First-principles data

r2SCAN meta-GGA predicts that Hf2MoZn in P4/mmm has a modulus of rigidity (G) of 51.8 GPa, an elastic modulus (E) of 137 GPa, a lateral contraction ratio ν of 0.33, a mass density of 11.8 g cm⁻³, a bulk modulus B of 130 GPa and a universal anisotropy index A^U of 0.15.
r2SCAN meta-GGA predicts that Co10SnB3 in Fm-3m has a modulus of rigidity (G) of 82 GPa.